r2SCAN meta-GGA gives ScWN₃ (R3c, #161) a unit cell volume (hexagonal axes) of 346.8 Å³, a number of atoms in the cell of 30 and a volume per atom of 11.56 Å³.
r2SCAN+U gives Ti₃V₂O₈ (P4₂/nnm, #134) a unit cell volume (26 atoms) of 282.4 Å³.
HSEsol gives SrSO₄ (Cmcm, #63) a unit cell volume (Z = 4) of 341.3 Å³ and a volume per atom of 14.22 Å³.
DFT (PBE) predicts that TiPtSi (F4̄3m, #216) has a unit cell volume of 205.4 Å³ and a number of formula units Z of 4.